Computed values

| crystal | functional | result |
|---|---|---|
| cubic LaSe(100) on an orthorhombic Bi$_{2}$SiO$_{5}$(110) substrate | r²SCAN+rVV10 | minimum atom–atom distance between film and substrate 2.19 angstrom; interface dipole barrier -0.263 eV |
| monoclinic Ta$_{6}$S(001) on a skutterudite CoSb$_{3}$(110) substrate | r²SCAN+rVV10 | minimum atom–atom distance between film and substrate 2.42 angstrom |
| hexagonal C(0001) on a rhombohedral NaInSe$_{2}$(10-14) substrate | r²SCAN+rVV10 | minimum atom–atom distance between film and substrate 3.33 angstrom; interface dipole barrier -0.336 eV |
| tetragonal TaO$_{2}$(100) on a cubic BN(110) substrate | r²SCAN+rVV10 | minimum atom–atom distance between film and substrate 1.48 angstrom; interface dipole barrier -1.06 eV |
| P63/mmc Ti2AlN(0001) on Pn-3m Cu2O(111) | r²SCAN+rVV10 | minimum atom–atom distance between film and substrate 1.96 angstrom; interface dipole barrier 0.43 eV |
| face-centered cubic Pt(111) on a tetragonal NbAs(001) substrate | r²SCAN+rVV10 | minimum atom–atom distance between film and substrate 2.58 angstrom |
| SiO$_{2}$(100) (P4$_{1}$2$_{1}$2) on a cubic GaAs(110) substrate | r²SCAN+rVV10 | minimum atom–atom distance between film and substrate 1.83 angstrom |
| TaN(11-20) (P-62m) on a tetragonal BaNb$_{4}$O$_{6}$(001) substrate | r²SCAN+rVV10 | minimum atom–atom distance between film and substrate 2.12 angstrom |
| P-6m2 MoC(11-20) on I-42m Ag2ZnSnS4(103) | r²SCAN+rVV10 | minimum atom–atom distance between film and substrate 1.76 angstrom; interface dipole barrier -1.41 eV |
| Imm2 Cu2GeTe3(010) on Fm-3m BaTe(100) | r²SCAN+rVV10 | minimum atom–atom distance between film and substrate 2.64 angstrom; interface dipole barrier 1.02 eV |
| Cu3Au-type NbIr$_{3}$(110) on a B1 CdO(100) substrate, lattice match 2 | r²SCAN+rVV10 | minimum atom–atom distance between film and substrate 1.94 angstrom; interface dipole barrier 0.316 eV |
| rutile-type RuO$_{2}$(100) on an orthorhombic perovskite YScO$_{3}$(100) substrate | r²SCAN+rVV10 | minimum atom–atom distance between film and substrate 1.90 angstrom; interface dipole barrier 1.19 eV |